Calculated properties

| Crystal | Space group | Functional | Result |
|---|---|---|---|
| Zn$_{3}$MnFe$_{8}$O$_{16}$ | No. 115 | r²SCAN+U | Zn–O nearest-neighbor distance 1.97 Å; Mn–O nearest-neighbor distance 2.00 Å; Fe–O nearest-neighbor distance 2.03 Å |
| C$_{6}$H$_{10}$NO$_{5}$P | No. 2 | r²SCAN+rVV10 | H–O nearest-neighbor distance 0.99 Å; H–N nearest-neighbor distance 1.04 Å; C–H nearest-neighbor distance 1.08 Å; C–N nearest-neighbor distance 1.34 Å; P–O nearest-neighbor distance 1.51 Å |
| Nb$_{4}$MnSi | No. 124 | r²SCAN | Mn–Mn nearest-neighbor distance 2.55 Å; Si–Si nearest-neighbor distance 2.55 Å; Nb–Mn nearest-neighbor distance 2.65 Å |
| Y$_{3}$Ga$_{4}$Si$_{2}$ | No. 12 | r²SCAN | Ga–Si nearest-neighbor distance 2.36 Å; Y–Ga nearest-neighbor distance 3.11 Å |
| Tl2PbIn2Cl6 | C2/m | r²SCAN+rVV10 | Pb–Cl nearest-neighbor distance 2.89 Å; In–Cl nearest-neighbor distance 3.00 Å; Tl–Cl nearest-neighbor distance 3.07 Å |
| V$_{3}$W$_{3}$Ge$_{2}$ | No. 155 | r²SCAN | V–W nearest-neighbor distance 2.42 Å; V–Ge nearest-neighbor distance 2.66 Å |
| BaBiCuTe$_{3}$ | No. 11 | r²SCAN+rVV10 | Cu–Te nearest-neighbor distance 2.60 Å; Bi–Te nearest-neighbor distance 3.10 Å; Ba–Te nearest-neighbor distance 3.44 Å |
| Ti$_{2}$Rh$_{9}$Ir | No. 123 | r²SCAN | Ti–Rh nearest-neighbor distance 2.66 Å; Rh–Ir nearest-neighbor distance 2.69 Å; Rh–Rh nearest-neighbor distance 2.69 Å |
| Rb$_{2}$BiCu$_{3}$F$_{12}$ | No. 166 | r²SCAN | Cu–F nearest-neighbor distance 1.90 Å; Bi–F nearest-neighbor distance 2.35 Å; Rb–F nearest-neighbor distance 2.80 Å |
| CaMgBr$_{4}$ | No. 12 | r²SCAN+rVV10 | Mg–Br nearest-neighbor distance 2.67 Å; Ca–Br nearest-neighbor distance 2.86 Å |
| Cu$_{3}$Si | No. 139 | r²SCAN | Cu–Cu nearest-neighbor distance 2.52 Å; Cu–Si nearest-neighbor distance 2.52 Å |
| Na6PtAs2 | R-3m | r²SCAN | Pt–As nearest-neighbor distance 2.48 Å; Na–As nearest-neighbor distance 2.90 Å; Na–Na nearest-neighbor distance 3.02 Å |
| La$_{2}$RhPt$_{4}$Sn$_{3}$ | No. 115 | r²SCAN | Pt–Sn nearest-neighbor distance 2.62 Å; Rh–Pt nearest-neighbor distance 2.82 Å; La–Pt nearest-neighbor distance 3.08 Å |
| Mg$_{3}$PdPt$_{2}$In$_{3}$ | No. 189 | r²SCAN | Pd–In nearest-neighbor distance 2.72 Å; Pt–In nearest-neighbor distance 2.75 Å; Mg–Pt nearest-neighbor distance 2.89 Å |
| SrPd$_{11}$Si | No. 12 | r²SCAN | Pd–Si nearest-neighbor distance 2.35 Å; Pd–Pd nearest-neighbor distance 2.59 Å; Sr–Pd nearest-neighbor distance 3.22 Å |
| CrVTe$_{4}$ | No. 12 | r²SCAN+rVV10 | Cr–Te nearest-neighbor distance 2.70 Å; V–Te nearest-neighbor distance 2.70 Å |